First-principles data

At the r²SCAN level, Y₄AuTe (space group Pnma, #62) shows a states at the Fermi level of 0.68 per eV per atom.
At the r²SCAN level, Sc₈Zr₂In (space group C2/m, #12) shows a states at the Fermi level of 1.18 per eV per atom.
According to r²SCAN, MnAu₄Ga (space group P1̄, #2) has a states at the Fermi level of 0.30 per eV per atom.
According to r²SCAN, MnZn6 (space group Fm-3m) has a states at the Fermi level of 0.19 per eV per atom.
At the r2SCAN+rVV10 level, BaIn₂As (space group P4mm, #99) shows a states at the Fermi level of 0.22 per eV per atom.
At the r²SCAN level, MgRh₂Sn₂ (space group P4/mbm, #127) shows a states at the Fermi level of 0.23 per eV per atom.
At the r²SCAN level, La₂Ni₃Zn₂ (space group C2/m, #12) shows a states at the Fermi level of 0.48 per eV per atom.
According to r2SCAN+rVV10, Ba₃SiF (space group C2/m, #12) has a states at the Fermi level of 0.32 per eV per atom.
According to r²SCAN, Ca₈Pd₂Cu (space group Cm, #8) has a states at the Fermi level of 0.64 per eV per atom.
At the r2SCAN+rVV10 level, Rb₃Y₂PaTe₆ (space group C2/m, #12) shows a states at the Fermi level of 0.56 per eV per atom.
At the r2SCAN+rVV10 level, Eu₅Bi₃ (space group P6₃/mcm, #193) shows a states at the Fermi level of 0.28 per eV per atom.
At the r²SCAN level, MgRh3Sn2 (space group Cmmm) shows a states at the Fermi level of 0.30 per eV per atom.
At the r²SCAN level, Bi₂IrO₆ (space group Pc, #7) shows a states at the Fermi level of 0.074 per eV per atom.
According to r2SCAN+rVV10, PbUS₃ (space group Pnma, #62) has a states at the Fermi level of 0.42 per eV per atom.
At the r²SCAN level, Fe₅Si₃ (space group I4/mcm, #140) shows a states at the Fermi level of 0.37 per eV per atom.
According to r2SCAN+rVV10, La₆InSe₅ (space group C2/m, #12) has a states at the Fermi level of 0.47 per eV per atom.